First-principles data

Formula & Symmetry & Theory & Volume of the unit cell [Å³] & Number of atoms in the cell \\
\hline
AlVO4 & P2/c & DFT (r2SCAN) & 109.2 & 12 \\